First-principles data

Crystal & Space group & Theory & Incompressibility [GPa] & measured \\
\hline
triclinic AsTeSe2 & P1, triclinic & r2SCAN+rVV10 & 9 & - \\
monoclinic Sr2MnMoO6 & P21/c, monoclinic & r2SCAN+U & 136 & - \\
orthorhombic Sr2CuSi3 & Fmmm, orthorhombic & r²SCAN & 67 & - \\
monoclinic Ti4V2In5 & P2/m, monoclinic & r²SCAN & 94 & - \\
tetragonal MgCu5Ga2 & P4/mmm, tetragonal & r²SCAN & 120 & - \\
orthorhombic Sr2MgIr2 & Immm, orthorhombic & r²SCAN & 69 & - \\
tetragonal BaMg4Ge3 & P4/mmm, tetragonal & r²SCAN & 52 & - \\
triclinic Ca3Bi2V3O14 & P-1, triclinic & r²SCAN & 67 & - \\
rhombohedral CdZn3Se3Te & R3m, rhombohedral & SevenNet-l3i5 (machine-learned potential) & 51 & - \\
Ba4PdZn3 & Pmm2 & r²SCAN & 20 & - \\
cubic Sc4Sn3 & I-43d, cubic & r²SCAN & 74 & - \\
hexagonal Ni2Si & P-62m, hexagonal & r²SCAN & 216 & Ni2Si (orthorhombic Pbnm, Pnma): bulk modulus = 147 GPa (x-ray diffraction) \\
monoclinic Rb2MgZnSTe2 & Cm, monoclinic & PET-OMAD-S (machine-learned potential) & 20 & - \\
cubic TiCoIrSn & F-43m, cubic & r²SCAN & 196 & - \\
NbOsSn & F-43m & r²SCAN & 182 & - \\
wurtz-stannite Li2CdGeO4 & - & r²SCAN & 83 & - \\
Cu5PdNi2 & I4/mmm & SevenNet-l3i5 (machine-learned potential) & 169 & - \\
tetragonal Ti2MoGe2 & P4/mbm, tetragonal & r²SCAN & 169 & - \\
monoclinic Cr3Al8 & C2/m, monoclinic & r²SCAN & 98 & - \\
LiBa6ScTe4S6 & P-3 & r2SCAN+rVV10 & 31 & - \\